Q: What does r2SCAN+rVV10 give for C10H20O6 in P21?
A: The hole effective mass along a is 1.8 m0.

Q: What does PBEsol give for dihafnium nitride in P-3m1?
A: The enthalpy of formation is -1.33 eV/atom.

Q: What does r2SCAN+rVV10 with HSE06 band edges give for P-3m1 Sm2O2S(0001) on P63/mmc WSe2(0001), fit 2 (remark: 4f levels left out)?
A: The valence band offset Ev(Sm2O2S) − Ev(WSe2) is -1.05 eV and the conduction band offset Ec(Sm2O2S) − Ec(WSe2) is 1.47 eV.

Task: estimate the MS2 result for hcp scandium in P63/mmc.
Answer: bulk modulus K 59 GPa
Measurements on Sc (P63/mmc) find a bulk modulus of 56.7 GPa (298 K).

Q: What does rMS-RPBEl give for Sc4S3 in Cmmm (-4.5% biaxial strain in the (001) plane)?
A: The DOS near EF (about ±0.2 eV) is 0.445 states/eV per atom.

Task: estimate the perturbation theory (r2SCAN) result for ordered CuIn0.5Ga0.5Te0.5S1.5 in P1 (temperature: 600, bands: hse06, carriers: holes, doping: 19).
Answer: high-frequency dielectric constant used as input to AMSET 9.1

Task: estimate the r2SCAN+U result for LaCo3Cr4O12 in Im-3.
Answer: bulk modulus K 221 GPa

Q: What does PBEsol give for RbTlSe in R3m?
A: The lowest zone-centre optic mode frequency (negative when imaginary) is 64.72 cm-1, the average high-frequency dielectric constant is 6.083 and the direction-averaged n(0) is 2.466.